Simulation summary

Calculations on Pd3NiSi2 [P-4m2] with r²SCAN yield a unit cell volume of 87.49 Å³ and a number of formula units Z of 1.

With MACE-MPA-0 (machine-learned potential), we obtain for HfZrZn2 [P4mm] a unit cell volume (4 atoms) of 74.26 Å³.

Calculations on GeSiO4 [C2, #5] with SevenNet-l3i5 (machine-learned potential) yield a unit cell volume of 390.4 Å³ and a number of formula units Z of 4.

With r²SCAN, we obtain for InLuO3 [P21/m, #11] a unit cell volume of 151.4 Å³ and a number of atoms in the cell of 10.

With r2SCAN+U, we obtain for RhCoLu2O6 [P21/c, #14] a unit cell volume of 210.2 Å³, a number of atoms in the cell of 20 and a volume per atom of 10.51 Å³.

Calculations on Zn3Hg3STe5 [P3m1, #156] with MACE-MPA-0+D3(BJ) (machine-learned potential) yield a unit cell volume (12 atoms) of 364.2 Å³.

With MACE-MPA-0 (machine-learned potential), we obtain for TaVN [P31m] a unit cell volume of 109.3 Å³, a number of atoms in the cell of 9 and a volume per atom of 12.14 Å³.

Calculations on AlScCu2Se4 [I-42m, #121] with N12 yield a unit cell volume of 358.9 Å³ and a number of formula units Z of 2.

Calculations on Zn3Au4Fe [P4/mmm, #123] with MACE-MPA-0 (machine-learned potential) yield a unit cell volume of 127.2 Å³, a number of atoms in the cell of 8 and a volume per atom of 15.90 Å³.

With r2SCAN+rVV10, we obtain for Bi4Te5Se [R-3m] a unit cell volume (hexagonal axes) of 1021 Å³ and a number of atoms in the cell of 30.

Calculations on ZnRu2Mo [Fm-3m, #225] with PBEsol yield a unit cell volume of 220.7 Å³, a number of atoms in the cell of 16 and a volume per atom of 13.79 Å³.

With PBE+U, we obtain for Li2H2OS [Pm, #6] a unit cell volume (Z = 1) of 68.54 Å³.